| crystal | symmetry | method | result |
|---|---|---|---|
| tantalum triselenide (TaSe3) | P2_1/m, #11 | optB86b-vdW | volume of the conventional unit cell 348.8 Å³; number of atoms in the cell 16; volume per atom 21.80 Å³ |
| PtSb2S4 | P2_1/c, #14 | r²SCAN+rVV10 | unit-cell volume (14 atoms) 355.6 Å³ |